First-principles data

formula	space group	theory	result
Co10AlB3	Fm-3m	r²SCAN	fractional change in magnetic moment per fractional change in volume 1.09; bulk modulus (K) 226 GPa
intermetallic NiCu3Ga	Cmcm, no. 63	r²SCAN	shortest Cu–Cu bond length 2.44 Å; minimum nickel–copper bond distance d_min 2.44 Å; minimum nickel–gallium bond distance d_min 2.46 Å
CoSb2O6	P-31m	r2SCAN+U	E_hull 82 meV atom⁻¹; mass per unit volume 6.32 g/cm³; formation energy with SOC -1.544 eV per atom
K3Lu(PO4)2	P2_1/m, no. 11	r²SCAN	hole effective mass along the a axis 8.5 mₑ; hole effective mass along the b axis 15 mₑ
intermetallic Co3Cu	Pmmn, no. 59	EAM (force field)	elastic Debye temperature θ_D 404.2 K
Ba2Sr2PbGeS8	Pm, no. 6	HSE06	E_form -1.4 eV per atom
Fe5NiSi2	P-4m2	r²SCAN	mass per unit volume 7.38 g/cm³
Mg6SnO8	Fm-3m	HSE06	a 8.529 Å; mass per unit volume 4.203 g/cm³; mean NN distance 2.087 Å; minimum first-shell coordination distance d_min of Mg 2.132 Å; longest Mg bond length in the first coordination shell 2.134 Å
TaTe2(20-1) (C2/m) on MoP(0001) (P-6m2)	-	r2SCAN+rVV10	interface separation energy 2.12 J m-2; shortest distance across the interface 2.68 Å; ΔΦ (film relative to the substrate) 0.72 eV
strontium aluminum vanadium oxide Sr3Al2VO9	P-3m1, no. 164	r²SCAN	bulk modulus B_0 181 GPa
intermetallic PdAgAu2	Fm-3m, no. 225	r²SCAN	L* 80; CIE 1976 a* coordinate 2; b* value 3; C*_ab 4
bismuth vanadium oxide Bi3VO7	P-1, no. 2	r²SCAN	bulk/shear modulus ratio 1.35; longitudinal elastic wave velocity (v_l) 3.06 km/s; transverse sound velocity 1.87 km/s; average sound velocity 2.07 km/s; Debye temp. 246 K; κ_min 0.61 W/(m K)